tetragonal SmIr2Ge2 (P4/nmm, tetragonal) by r2SCAN (remark: 4f moments left out) -> net moment 0.00 μB/atom